When In3 Te6 Y1 in P21/m, monoclinic is calculated with r²SCAN+rVV10, the cell volume V (Z = 2) is 619.6 Å³. We ran LDA on Mo1 N2 Ti3 in Imm2, orthorhombic and found that its unit cell volume is 143.3 Å³ and its number of formula units Z is 2.